r²SCAN gives orthorhombic Pt5Ni [Amm2] (remark: doubtful) a volume of the unit cell (12 atoms) of 178.0 Å³. LAK predicts that GeSnO3 [Amm2] has a volume of the unit cell (10 atoms) of 135.6 Å³. r2SCAN+rVV10 gives orthorhombic SrSnS3 [Pnma] a volume of the unit cell (20 atoms) of 451.8 Å³. r²SCAN predicts that HfCu2 [I4/mmm] has a volume of the unit cell of 89.04 Å³ and a number of formula units Z of 2. r2SCAN+D4 predicts that alpha-Al2O3 [R-3c] has a volume of the unit cell (hexagonal axes, 30 atoms) of 253.2 Å³ and a volume per atom of 8.440 Å³. r²SCAN predicts that hexagonal Cr2MoCN2 [P6_3/mmc] has a volume of the unit cell of 113.6 Å³, a number of atoms in the cell of 12 and a volume per atom of 9.470 Å³. r2SCAN+U predicts that tetragonal manganese chromate (MnCrO4) [I4_1md] has a volume of the unit cell of 225.1 Å³ and a number of atoms in the cell of 24. GGA-PBEsol predicts that tetragonal Cd2SiTe4 [I-42m] has a volume of the unit cell of 466.4 Å³, a number of atoms in the cell of 14 and a volume per atom of 33.31 Å³. GGA-PBEsol gives orthorhombic ZrAlGe [Cmcm] a volume of the unit cell of 214.4 Å³ and a number of atoms in the cell of 12. PET-OMat-S (machine-learned potential) gives tetragonal SrPtGe3 [I4mm] a volume of the unit cell (10 atoms) of 211.4 Å³ and a volume per atom of 21.14 Å³. r²SCAN predicts that ZrIr2Zn [Fm-3m] has a volume of the unit cell of 250.3 Å³ and a number of formula units Z of 4. r2SCAN+rVV10 predicts that rhombohedral yttrium(III) selenide (Y2Se3) [R-3c] has a volume of the unit cell (hexagonal axes) of 856.2 Å³ and a number of formula units Z of 6. rev-vdW-DF2 gives Ge4S2TeSe [Cm] a volume of the unit cell of 753.2 Å³ and a number of atoms in the cell of 32. r²SCAN gives tetragonal Ru3PtCu2Al6 [I4mm] a volume of the unit cell of 318.3 Å³ and a number of formula units Z of 2. r²SCAN predicts that W5Si3-type Cr5Si3 has a volume of the unit cell of 390.1 Å³ and a number of formula units Z of 4. r²SCAN predicts that monoclinic Cu7Ag [C2/m] has a volume of the unit cell (Z = 2) of 195.7 Å³ and a volume per atom of 12.23 Å³. MACE-MPA-0 (machine-learned potential) predicts that tetragonal Sc2RuAlO6 [I4/m] has a volume of the unit cell (Z = 2) of 206.9 Å³ and a volume per atom of 10.34 Å³. r2SCAN+U predicts that triclinic CoInF6 [P-1] has a volume of the unit cell of 104.6 Å³ and a number of atoms in the cell of 8. MACE-MPA-0 (machine-learned potential) predicts that tetragonal Ni6PdCo [P4/mmm] has a volume of the unit cell (Z = 1) of 92.40 Å³. rev-vdW-DF2 gives orthorhombic W2ZrMoS8 [Pmm2] a volume of the unit cell of 226.5 Å³ and a number of atoms in the cell of 12. MACE-MPA-0 (machine-learned potential) predicts that orthorhombic LaY3PtCu3 [Pmm2] has a volume of the unit cell of 183.3 Å³ and a number of formula units Z of 1. GGA-PBEsol gives tetragonal Ga4Sn3Pb [I-42m] a volume of the unit cell (Z = 2) of 371.2 Å³. AM05 predicts that cubic strontium fluoride has a volume of the unit cell (12 atoms) of 194.6 Å³. GGA-PBE gives geikielite (magnesium titanate) [R-3] a volume of the unit cell (hexagonal axes) of 314.8 Å³, a number of atoms in the cell of 30 and a volume per atom of 10.49 Å³.